Calculated properties

DFT-r2SCAN predicts that La₂Pd₃AuGe₄ (P4̄m2, No. 115) has a CIELAB lightness L* of 75, an a* of -4, a CIELAB b* of 6 and a CIELAB chroma C* of 8.

DFT-r2SCAN predicts that BaYAu₂Ge₂ (P3̄m1, No. 164) has a CIELAB lightness L* of 76, an a* of 1, a CIELAB b* of 11 and a CIELAB chroma C* of 11.

DFT-r2SCAN predicts that Ag₅Te₄ (I4/m, No. 87) has a CIELAB lightness L* of 68, an a* of -6, a CIELAB b* of 4 and a CIELAB chroma C* of 7.

DFT-r2SCAN predicts that Ag₄Ga₂Al (P1̄, No. 2) has a CIELAB lightness L* of 90, an a* of 0.00, a CIELAB b* of 1 and a CIELAB chroma C* of 1.

DFT-r2SCAN gives Hf₂TiIr₃ (Immm, No. 71) a CIELAB lightness L* of 76, an a* of 0.00, a CIELAB b* of -1 and a CIELAB chroma C* of 1.

DFT-r2SCAN predicts that MgRuAs (P6̄2m, No. 189) has a CIELAB lightness L* of 74, an a* of 3, a CIELAB b* of 5 and a CIELAB chroma C* of 6.

DFT-r2SCAN gives ZrAuZn₃ (P2₁/m, No. 11) a CIELAB lightness L* of 75, an a* of 3, a CIELAB b* of -1 and a CIELAB chroma C* of 4.

DFT-r2SCAN predicts that LaMg₂Ag₂Sn₂ (R3̄m, No. 166) has a CIELAB lightness L* of 76, an a* of 2, a CIELAB b* of -5 and a CIELAB chroma C* of 5.

DFT-r2SCAN predicts that Fe5Si (P4/mmm) has a CIELAB lightness L* of 79, an a* of 2, a CIELAB b* of 2 and a CIELAB chroma C* of 3.

DFT-r2SCAN predicts that Zr₅Mo (P4/mmm, No. 123) has a CIELAB lightness L* of 76, an a* of 5, a CIELAB b* of 0.00 and a CIELAB chroma C* of 5.

DFT-r2SCAN gives FePd₂Pt₂ (I4/mmm, No. 139) a CIELAB lightness L* of 87, an a* of 0.00, a CIELAB b* of 4 and a CIELAB chroma C* of 4.

DFT-r2SCAN predicts that LaMgZnGa₂ (I4̄m2, No. 119) has a CIELAB lightness L* of 78, an a* of 2, a CIELAB b* of -1 and a CIELAB chroma C* of 2.

DFT-r2SCAN gives RhPdZn4 (C2/m) a CIELAB lightness L* of 79, an a* of 2, a CIELAB b* of 4 and a CIELAB chroma C* of 5.

DFT-r2SCAN predicts that ordered Ba₀.₇₅Ca₀.₂₅Pd₂ (R3m, No. 160) has a CIELAB lightness L* of 78, an a* of -5, a CIELAB b* of 9 and a CIELAB chroma C* of 11.

DFT-r2SCAN predicts that Rh₂ZrSi (Cmcm, No. 63) has a CIELAB lightness L* of 79, an a* of 0.00, a CIELAB b* of 3 and a CIELAB chroma C* of 3.

DFT-r2SCAN predicts that Ca₃Ni₃Ge (Cmcm, No. 63) has a CIELAB lightness L* of 78, an a* of -1, a CIELAB b* of 4 and a CIELAB chroma C* of 5.